Computed values

compound  symmetry  theory  result
K$_8$Br$_5$Cl$_3$  R-3m  r2SCAN+rVV10  V$_{zz}$ at the Cl nucleus 0.38 ×10²¹ V/m²; Cl quadrupolar asymmetry parameter η$_Q$ 0.93; magnitude of the Cl quadrupole coupling constant 0.757 MHz; maximum chlorine nuclear quadrupole resonance (NQR) frequency 0.430 MHz
Zr$_4$NiZn$_3$  P4/mmm  DFT (r2SCAN)  V$_{zz}$ at the Ni nucleus -1.37 ×10²¹ V/m²; Ni quadrupolar asymmetry parameter η$_Q$ 0.00; magnitude of the Ni quadrupole coupling constant 5.38 MHz; maximum nickel nuclear quadrupole resonance (NQR) frequency 2.69 MHz
ScFe$_2$Al$_{10}$  Cmcm  DFT (r2SCAN)  V$_{zz}$ at the Sc nucleus 0.86 ×10²¹ V/m²; Sc quadrupolar asymmetry parameter η$_Q$ 0.67; magnitude of the Sc quadrupole coupling constant 4.56 MHz; maximum scandium nuclear quadrupole resonance (NQR) frequency 0.931 MHz; V$_{zz}$ at the Fe nucleus -0.83 ×10²¹ V/m²; Fe quadrupolar asymmetry parameter η$_Q$ 0.57
CaMg$_2$Ga$_2$N$_4$  Cm  DFT (r2SCAN)  V$_{zz}$ at the Ca nucleus 3.08 ×10²¹ V/m²; Ca quadrupolar asymmetry parameter η$_Q$ 0.18; magnitude of the Ca quadrupole coupling constant 3.04 MHz; maximum calcium nuclear quadrupole resonance (NQR) frequency 0.649 MHz
Y3PdAl2  P4/mmm  DFT (r2SCAN)  V$_{zz}$ at the Pd nucleus -3.06 ×10²¹ V/m²; Pd quadrupolar asymmetry parameter η$_Q$ 0.00; magnitude of the Pd quadrupole coupling constant 48.9 MHz; maximum palladium nuclear quadrupole resonance (NQR) frequency 14.7 MHz; V$_{zz}$ at the Al nucleus -0.27 ×10²¹ V/m²; Al quadrupolar asymmetry parameter η$_Q$ 0.00
CoAuSb$_2$  P-3m1  DFT (r2SCAN)  V$_{zz}$ at the Co nucleus 3.05 ×10²¹ V/m²; Co quadrupolar asymmetry parameter η$_Q$ 0.00; magnitude of the Co quadrupole coupling constant 30.9 MHz; maximum cobalt nuclear quadrupole resonance (NQR) frequency 6.63 MHz; V$_{zz}$ at the Sb nucleus 10.6 ×10²¹ V/m²; Sb quadrupolar asymmetry parameter η$_Q$ 0.00
Cs$_2$TcCl$_2$F$_4$  C2/m  r2SCAN+rVV10  V$_{zz}$ at the Cs nucleus -6.58 ×10²¹ V/m²; Cs quadrupolar asymmetry parameter η$_Q$ 0.75; magnitude of the Cs quadrupole coupling constant 0.546 MHz; maximum cesium nuclear quadrupole resonance (NQR) frequency 0.110 MHz; V$_{zz}$ at the Tc nucleus 7.14 ×10²¹ V/m²; Tc quadrupolar asymmetry parameter η$_Q$ 0.33
SbI$_2$F$_6$  P-1  r2SCAN+rVV10  V$_{zz}$ at the Sb nucleus 2.33 ×10²¹ V/m²; Sb quadrupolar asymmetry parameter η$_Q$ 0.68; magnitude of the Sb quadrupole coupling constant 30.6 MHz; maximum antimony nuclear quadrupole resonance (NQR) frequency 8.54 MHz
Zr$_4$InC$_2$Sb  P-6m2  DFT (r2SCAN)  V$_{zz}$ at the In nucleus -27.2 ×10²¹ V/m²; In quadrupolar asymmetry parameter η$_Q$ 0.00; magnitude of the In quadrupole coupling constant 508 MHz; maximum indium nuclear quadrupole resonance (NQR) frequency 84.6 MHz; V$_{zz}$ at the C nucleus 0.13 ×10²¹ V/m²; C quadrupolar asymmetry parameter η$_Q$ 0.00
La6Sb2Te3S  C2/m  r2SCAN+rVV10  V$_{zz}$ at the Sb nucleus 1.57 ×10²¹ V/m²; Sb quadrupolar asymmetry parameter η$_Q$ 0.46; magnitude of the Sb quadrupole coupling constant 20.7 MHz; maximum antimony nuclear quadrupole resonance (NQR) frequency 5.97 MHz; V$_{zz}$ at the S nucleus -1.35 ×10²¹ V/m²; S quadrupolar asymmetry parameter η$_Q$ 0.13
Ca$_3$YZr$_2$As$_6$  C2/m  DFT (r2SCAN)  V$_{zz}$ at the Y nucleus -0.82 ×10²¹ V/m²; Y quadrupolar asymmetry parameter η$_Q$ 0.02; V$_{zz}$ at the Zr nucleus -1.21 ×10²¹ V/m²; Zr quadrupolar asymmetry parameter η$_Q$ 0.03; magnitude of the Zr quadrupole coupling constant 5.14 MHz; maximum zirconium nuclear quadrupole resonance (NQR) frequency 1.54 MHz
NiIrIn$_2$  P4/mmm  DFT (r2SCAN)  V$_{zz}$ at the Ni nucleus -1.44 ×10²¹ V/m²; Ni quadrupolar asymmetry parameter η$_Q$ 0.00; magnitude of the Ni quadrupole coupling constant 5.63 MHz; maximum nickel nuclear quadrupole resonance (NQR) frequency 2.81 MHz; V$_{zz}$ at the In nucleus -2.56 ×10²¹ V/m²; In quadrupolar asymmetry parameter η$_Q$ 0.00
Ag$_3$SbF$_{12}$  P-1  DFT (r2SCAN)  V$_{zz}$ at the Sb nucleus -5.61 ×10²¹ V/m²; Sb quadrupolar asymmetry parameter η$_Q$ 0.53; magnitude of the Sb quadrupole coupling constant 73.7 MHz; maximum antimony nuclear quadrupole resonance (NQR) frequency 21.1 MHz
Nb$_2$Se$_2$IBr  Imm2  r2SCAN+rVV10  V$_{zz}$ at the I nucleus -18.6 ×10²¹ V/m²; I quadrupolar asymmetry parameter η$_Q$ 0.08; magnitude of the I quadrupole coupling constant 309 MHz; maximum iodine nuclear quadrupole resonance (NQR) frequency 92.5 MHz; V$_{zz}$ at the Br nucleus -13.8 ×10²¹ V/m²; Br quadrupolar asymmetry parameter η$_Q$ 0.09
Y$_6$Ge$_2$Se$_3$S  C2/m  DFT (r2SCAN)  V$_{zz}$ at the Ge nucleus -0.60 ×10²¹ V/m²; Ge quadrupolar asymmetry parameter η$_Q$ 0.29; magnitude of the Ge quadrupole coupling constant 2.84 MHz; maximum germanium nuclear quadrupole resonance (NQR) frequency 0.471 MHz; V$_{zz}$ at the S nucleus -1.23 ×10²¹ V/m²; S quadrupolar asymmetry parameter η$_Q$ 0.05
BaNiZn$_2$  Cmcm  DFT (r2SCAN)  V$_{zz}$ at the Ba nucleus -9.66 ×10²¹ V/m²; Ba quadrupolar asymmetry parameter η$_Q$ 0.91; magnitude of the Ba quadrupole coupling constant 55.1 MHz; maximum barium nuclear quadrupole resonance (NQR) frequency 31.1 MHz; V$_{zz}$ at the Ni nucleus 3.92 ×10²¹ V/m²; Ni quadrupolar asymmetry parameter η$_Q$ 0.20
LaGa$_4$Al  Cmcm  DFT (r2SCAN)  V$_{zz}$ at the La nucleus 3.07 ×10²¹ V/m²; La quadrupolar asymmetry parameter η$_Q$ 0.37; magnitude of the La quadrupole coupling constant 15.3 MHz; maximum lanthanum nuclear quadrupole resonance (NQR) frequency 3.23 MHz; V$_{zz}$ at the Al nucleus -0.78 ×10²¹ V/m²; Al quadrupolar asymmetry parameter η$_Q$ 0.41
CuSbF$_5$  C2/c  r2SCAN+U+rVV10  V$_{zz}$ at the Cu nucleus -21.3 ×10²¹ V/m²; Cu quadrupolar asymmetry parameter η$_Q$ 0.09; magnitude of the Cu quadrupole coupling constant 113 MHz; maximum copper nuclear quadrupole resonance (NQR) frequency 56.8 MHz; V$_{zz}$ at the Sb nucleus -30.8 ×10²¹ V/m²; Sb quadrupolar asymmetry parameter η$_Q$ 0.07
Gd$_3$YV$_4$O$_{16}$  C222  DFT (r2SCAN)  V$_{zz}$ at the Y nucleus 3.77 ×10²¹ V/m²; Y quadrupolar asymmetry parameter η$_Q$ 0.13
PtZn6Ga12  R-3  DFT (r2SCAN)  V$_{zz}$ at the Zn nucleus 3.79 ×10²¹ V/m²; Zn quadrupolar asymmetry parameter η$_Q$ 0.58; magnitude of the Zn quadrupole coupling constant 11.2 MHz; maximum zinc nuclear quadrupole resonance (NQR) frequency 3.17 MHz
Ni$_3$Sn$_2$As$_2$  R-3m  DFT (r2SCAN)  V$_{zz}$ at the Ni nucleus 1.37 ×10²¹ V/m²; Ni quadrupolar asymmetry parameter η$_Q$ 0.55; magnitude of the Ni quadrupole coupling constant 5.36 MHz; maximum nickel nuclear quadrupole resonance (NQR) frequency 2.81 MHz; V$_{zz}$ at the As nucleus -15.0 ×10²¹ V/m²; As quadrupolar asymmetry parameter η$_Q$ 0.00
Hf$_2$Co$_7$  Fmmm  DFT (r2SCAN)  V$_{zz}$ at the Hf nucleus 9.61 ×10²¹ V/m²; Hf quadrupolar asymmetry parameter η$_Q$ 0.50; magnitude of the Hf quadrupole coupling constant 783 MHz; maximum hafnium nuclear quadrupole resonance (NQR) frequency 163 MHz
TaW  P21/m  DFT (r2SCAN)  V$_{zz}$ at the Ta nucleus 4.63 ×10²¹ V/m²; Ta quadrupolar asymmetry parameter η$_Q$ 1; magnitude of the Ta quadrupole coupling constant 355 MHz; maximum tantalum nuclear quadrupole resonance (NQR) frequency 67.9 MHz; V$_{zz}$ at the W nucleus 3.79 ×10²¹ V/m²; W quadrupolar asymmetry parameter η$_Q$ 0.56
Am(NO$_3$)(SO$_4$)·3H$_2$O  P2$_1$/m  r2SCAN+rVV10  V$_{zz}$ at the N nucleus -0.69 ×10²¹ V/m²; N quadrupolar asymmetry parameter η$_Q$ 0.33; magnitude of the N quadrupole coupling constant 0.342 MHz; maximum nitrogen nuclear quadrupole resonance (NQR) frequency 0.285 MHz; V$_{zz}$ at the S nucleus 0.58 ×10²¹ V/m²; S quadrupolar asymmetry parameter η$_Q$ 0.64